Calculated properties

With SOGGA, we obtain for calcium pyroantimonate (C2/m, no. 12) a frequency of the lowest Γ-point optical mode (negative values denote imaginary frequencies) of 77.98 1/cm.
With DFT-PBEsol, we obtain for ScIrPtSn (I-4m2) a frequency of the lowest Γ-point optical mode (negative values denote imaginary frequencies) of 95.33 1/cm, a phonon resistivity ρph perpendicular to c at T = 300 K of 47.20 micro-ohm cm, a c-axis electron-phonon resistivity at 300 K of 15.12 micro-ohm cm, a λ of 0.126 and an electronic mean free path at T = 300 K of 20.02 nm.
Calculations on TaW4 (R-3m, no. 166) (+2% biaxial strain in the (11-20) plane, other dimensions held) with EAM (force field) yield a frequency of the lowest Γ-point optical mode (negative values denote imaginary frequencies) of 130.1 1/cm.
Calculations on Mg2Pt3As (R-3m, no. 166) with DFT-HSE06 yield a frequency of the lowest Γ-point optical mode (negative values denote imaginary frequencies) of -46.89 1/cm.
Calculations on GeSe (P3m1) (on the lattice of GeS) with DFT (LDA) yield a frequency of the lowest Γ-point optical mode (negative values denote imaginary frequencies) of 190.1 1/cm.
Calculations on Mg2CdZnTe4 (P-4m2) (+1% biaxial strain in the (110) plane) with DFT-PBEsol yield a frequency of the lowest Γ-point optical mode (negative values denote imaginary frequencies) of 34.27 1/cm, an average high-frequency dielectric constant of 7.174 and a directionally averaged long-wavelength refractive index of 2.678.
Calculations on CaIr2SiSn (I4mm) with DFT-PBEsol yield a frequency of the lowest Γ-point optical mode (negative values denote imaginary frequencies) of 113.7 1/cm.
Calculations on RbKCsTiOF5 (Imm2, no. 44) with SevenNet-l3i5 (machine-learned potential) yield a frequency of the lowest Γ-point optical mode (negative values denote imaginary frequencies) of -60.29 1/cm.